Cu₅Au₆As (space group Immm) by r2SCAN meta-GGA -> E_above_hull 79 meV per atom, atomisation energy per atom 3.55 eV per atom, N(E_F) 0.28 per eV per atom, bare electronic specific heat coefficient γ 7.9 mJ/(mol K²), mass per unit volume 14.35 g/cc, formation energy with SOC 0.019 eV per atom
CoTa2Se5 (space group Cmcm) by r2SCAN+rVV10 -> E_above_hull 0.0 meV per atom, atomisation energy per atom 5.19 eV per atom, N(E_F) 0.24 per eV per atom, bare electronic specific heat coefficient γ 4.48 mJ/(mol K²), mass per unit volume 7.69 g/cc, formation energy with SOC -0.790 eV per atom
Y2Ga8Al (space group P4/mmm) by r2SCAN meta-GGA -> E_above_hull 81 meV per atom, atomisation energy per atom 3.49 eV per atom, N(E_F) 0.35 per eV per atom, bare electronic specific heat coefficient γ 9.0 mJ/(mol K²), mass per unit volume 5.98 g/cc
LaAgZn (space group Pnma) by r2SCAN meta-GGA -> E_above_hull 6 meV per atom, atomisation energy per atom 3.10 eV per atom, N(E_F) 0.59 per eV per atom, bare electronic specific heat coefficient γ 4.14 mJ/(mol K²), mass per unit volume 7.43 g/cc
SrPd₂Ga₃ (space group Cmcm) by r2SCAN meta-GGA -> E_above_hull 28 meV per atom, atomisation energy per atom 3.77 eV per atom, N(E_F) 0.43 per eV per atom, bare electronic specific heat coefficient γ 6.12 mJ/(mol K²), mass per unit volume 7.35 g/cc
ZrSb (space group P63/mmc) by r2SCAN+rVV10 -> E_above_hull 33 meV per atom, atomisation energy per atom 5.19 eV per atom, N(E_F) 0.65 per eV per atom, bare electronic specific heat coefficient γ 3.08 mJ/(mol K²), mass per unit volume 7.00 g/cc, formation energy with SOC -0.806 eV per atom
fairfieldite (Ca₂Mn(PO₄)₂·2H₂O) by r2SCAN+U -> Cv (T = 50 K) 34 J/(mol K), Cv (T = 100 K) 114 J/(mol K), Cv (T = 200 K) 218 J/(mol K), Cv (T = 298 K) 281 J/(mol K), Cv (T = 600 K) 374 J/(mol K), Cv (T = 1000 K) 420 J/(mol K)
Fe₂IrPt (space group I4/mmm) by r2SCAN meta-GGA -> E_above_hull 5 meV per atom, atomisation energy per atom 5.80 eV per atom, N(E_F) 0.51 per eV per atom, bare electronic specific heat coefficient γ 4.80 mJ/(mol K²), mass per unit volume 15.24 g/cc, formation energy with SOC -0.255 eV per atom